Simulation summary

r2SCAN+U gives Sr7CaCo3Fe5O24 [Cm] a density of 5.47 g/cm³.

r2SCAN meta-GGA gives tetragonal Al8Cu4Ce [I4/mmm, No. 139] a density of 5.10 g/cm³.

r2SCAN meta-GGA gives rhombohedral VMnSc2O6 [R3, No. 146] a density of 4.440 g/cm³, a mean distance to the nearest neighbour of 1.994 Å, a lattice constant a of 5.213 Å, a lattice constant c of 13.91 Å and a mean distance from the Mn site to its 6 nearest neighbours of 2.120 Å.

r2SCAN meta-GGA predicts that monoclinic RuCuO3 [P21/c, No. 14] has a density of 6.66 g/cm³, an energy above competing phases of 171 meV/atom and a cohesive energy of 4.60 eV/atom.

DFT (PBEsol) gives orthorhombic BaB5O4 [Pmn21, No. 31] a density of 4.38 g/cm³ and an energy above competing phases of 44 meV/atom.

r2SCAN meta-GGA predicts that rhombohedral Cu2FeMg [R3m, No. 160] has a density of 6.16 g/cm³, an energy above competing phases of 161 meV/atom, a cohesive energy of 3.47 eV/atom and a states at Fermi level of 0.52 per eV per atom.

r2SCAN meta-GGA gives tetragonal ordered FeIr2Ga0.5Al0.5 [P4/mmm, No. 123] a density of 14.9 g/cm³.

r2SCAN+rVV10 gives hexagonal Al2Th [P63/mmc, No. 194] a density of 7.40 g/cm³, a cohesive energy of 5.07 eV/atom and a states at Fermi level of 0.555 per eV per atom. Experiment gives Al2Th (AlB2 type, P6/mmm) a density of 6.84 g/cm³ (powder, experimental density).